{"formula": "AuCu3-type YIn₃", "case": "(001) biaxial strain, ε = -4.5%", "xc": "PBE", "remark": "doubtful", "mean Fermi velocity [10⁵ m/s]": 6.357}
{"formula": "L10 NiCu", "xc": "PBEsol", "mean Fermi velocity [10⁵ m/s]": 2.919, "Drude plasma energy (mean over directions) [eV]": 5.862, "Drude plasma energy (in the basal plane) [eV]": 6.106, "Drude plasma energy (along c) [eV]": 5.341, "resistivity times mean free path, ρλ (mean over directions) [10⁻¹⁶ Ω m²]": 6.521, "resistivity times mean free path, ρλ (in the basal plane) [10⁻¹⁶ Ω m²]": 5.816}
{"formula": "α-Ti", "sg": "P63/mmc", "case": "-3.6% biaxial strain in the (0001) plane", "xc": "LDA", "remark": "doubtful", "mean Fermi velocity [10⁵ m/s]": 2.426}
{"formula": "B2 PdCu", "sg": "Pm-3m", "xc": "SCAN", "mean Fermi velocity [10⁵ m/s]": 4.133}